Computed values

According to DFT-PBE, Rh6UYB2 (space group Fm-3m) has a net magnetic moment of 1.24 μB per formula unit. According to r²SCAN+rVV10, SrKSb (space group P63/mmc) has a net magnetic moment of 0.00 μB per formula unit. At the HSE12s level, CrLaSi2 (space group Cmcm) (remark: not the ground state) shows a net magnetic moment of 4.48 μB per formula unit. At the optB86b-vdW+U level, VBa2O4 (space group I4/mmm) (remark: other calculations of this phase find no net moment) shows a net magnetic moment of 1.00 μB per formula unit. According to DFT (r2SCAN), Th3Si2 (space group P4/mbm) has a net magnetic moment of 0.00 μB per formula unit. According to DFT (r2SCAN), Fe14W3Ta9 (space group R3m) has a net magnetic moment of 0.35 μB per formula unit. According to DFT (r2SCAN), Au4PtMg (space group P-6) has a net magnetic moment of 0.00 μB per formula unit. According to r²SCAN+rVV10, CoMn3P3 (space group Cmc21) has a net magnetic moment of 0.00 μB per formula unit. According to DFT (r2SCAN), YMnAl (space group P4/nmm) (remark: other calculations of this phase find no net moment) has a net magnetic moment of 3.04 μB per formula unit. At the DFT-PBE level, Co3SeSi2S (space group R3m) (remark: another spin order may be lower) shows a net magnetic moment of 0.74 μB per formula unit. According to DFT (r2SCAN), Ta3BiO9 (space group P-3m1) has a net magnetic moment of 0.00 μB per formula unit. According to PBE+U, V3SnNa2O8 (space group Cc) (remark: another spin order may be lower) has a net magnetic moment of 5.00 μB per formula unit.